Calculated properties

* ZrSi2O6 (space group C222): PET-OMAD-S (machine-learned potential) volume of the unit cell (Z = 2) 308.1 Å³
* zirconium orthogermanate (space group Cmmm): LDA volume of the unit cell (Z = 2) 131.5 Å³, volume per atom 10.96 Å³
* wurtzite LiF (space group P63mc): PET-OMAD-S (machine-learned potential) volume of the unit cell (4 atoms) 39.88 Å³
* LiCu5O8 (space group I-4m2): r²SCAN volume of the unit cell 274.1 Å³, number of atoms in the cell 28